DFT results

Compound; Space group; Method; Unit cell volume (8 atoms) [Å³]; Volume per atom [Å³]
ordered Mg0.5Cd0.5O; P4/nmm; LDA; 90.01; 11.25